First-principles data

Formula & Space group & Functional & Result \\
\hline
Ca₂Pd₅As₂ & P4/mmm, tetragonal & r2SCAN meta-GGA & Im ε_inter at ħω = 3 eV 8.8; Im ε_inter at ħω = 5 eV 4.8 \\
L12 TiIr₃ & - & r2SCAN meta-GGA & Im ε_inter at ħω = 3 eV 40; Im ε_inter at ħω = 5 eV 8.0 \\
Sc₄Pd₃Al & P4/mmm, tetragonal & r2SCAN meta-GGA & Im ε_inter at ħω = 0.5 eV 49; Im ε_inter at ħω = 0.75 eV 39; Im ε_inter at ħω = 1 eV 23; Im ε_inter at ħω = 1.25 eV 14; Im ε_inter at ħω = 1.5 eV 13; Im ε_inter at ħω = 2 eV 10 \\
pyrochlore Gd₂Ir₂O₇ & - & r2SCAN meta-GGA & Im ε_inter at ħω = 0.5 eV 20; Im ε_inter at ħω = 0.75 eV 9.8; Im ε_inter at ħω = 1 eV 5.5; Im ε_inter at ħω = 1.25 eV 1.6; Im ε_inter at ħω = 1.5 eV 0.85; Im ε_inter at ħω = 2 eV 0.00 \\
LaPd₆Sb₄ & P-6m2, hexagonal & r2SCAN meta-GGA & Im ε_inter at ħω = 3 eV 11; Im ε_inter at ħω = 5 eV 7.5 \\
NiAgZn6 & P4/mmm & r2SCAN meta-GGA & Im ε_inter at ħω = 0.5 eV 119; Im ε_inter at ħω = 0.75 eV 24; Im ε_inter at ħω = 1 eV 9.1; Im ε_inter at ħω = 1.25 eV 8.1; Im ε_inter at ħω = 1.5 eV 20; Im ε_inter at ħω = 2 eV 20 \\
LaNi₂Cu & R3m, rhombohedral & r2SCAN meta-GGA & Im ε_inter at ħω = 3 eV 13; Im ε_inter at ħω = 5 eV 5.4 \\
CaPt₄Al₆ & P-6m2, hexagonal & r2SCAN meta-GGA & Im ε_inter at ħω = 3 eV 8.9; Im ε_inter at ħω = 5 eV 7.8 \\
Zr₂Te₃ & C2/m, monoclinic & r2SCAN+rVV10 & Im ε_inter at ħω = 0.5 eV 46; Im ε_inter at ħω = 0.75 eV 31; Im ε_inter at ħω = 1 eV 18; Im ε_inter at ħω = 1.25 eV 12; Im ε_inter at ħω = 1.5 eV 13; Im ε_inter at ħω = 2 eV 11 \\
Sr₂Ni₅Ga₄ & Fmmm, orthorhombic & r2SCAN meta-GGA & Im ε_inter at ħω = 0.5 eV 94; Im ε_inter at ħω = 0.75 eV 69; Im ε_inter at ħω = 1 eV 32; Im ε_inter at ħω = 1.25 eV 17; Im ε_inter at ħω = 1.5 eV 15; Im ε_inter at ħω = 2 eV 11 \\
La₄ON₃ & Pm-3m, cubic & r2SCAN meta-GGA & Im ε_inter at ħω = 3 eV 3.0; Im ε_inter at ħω = 5 eV 4.8 \\
URu₂Rh & P4/mmm, tetragonal & r2SCAN meta-GGA & Im ε_inter at ħω = 0.5 eV 44; Im ε_inter at ħω = 0.75 eV 54; Im ε_inter at ħω = 1 eV 53; Im ε_inter at ħω = 1.25 eV 54; Im ε_inter at ħω = 1.5 eV 44; Im ε_inter at ħω = 2 eV 40 \\
La₃Al₂Si₄ & C2/m, monoclinic & r2SCAN meta-GGA & Im ε_inter at ħω = 0.5 eV 66; Im ε_inter at ħω = 0.75 eV 45; Im ε_inter at ħω = 1 eV 36; Im ε_inter at ħω = 1.25 eV 32; Im ε_inter at ħω = 1.5 eV 26; Im ε_inter at ħω = 2 eV 13 \\
CaGa₂Al & Pnma, orthorhombic & r2SCAN meta-GGA & Im ε_inter at ħω = 3 eV 23; Im ε_inter at ħω = 5 eV 6.9 \\
ScIr₅Al₄ & P4/mmm, tetragonal & r2SCAN meta-GGA & Im ε_inter at ħω = 0.5 eV 59; Im ε_inter at ħω = 0.75 eV 36; Im ε_inter at ħω = 1 eV 20; Im ε_inter at ħω = 1.25 eV 15; Im ε_inter at ħω = 1.5 eV 16; Im ε_inter at ħω = 2 eV 11 \\
Ca₃Mg₉Ag₂ & Immm, orthorhombic & r2SCAN meta-GGA & Im ε_inter at ħω = 0.5 eV 98; Im ε_inter at ħω = 0.75 eV 58; Im ε_inter at ħω = 1 eV 33; Im ε_inter at ħω = 1.25 eV 19; Im ε_inter at ħω = 1.5 eV 11; Im ε_inter at ħω = 2 eV 7.5 \\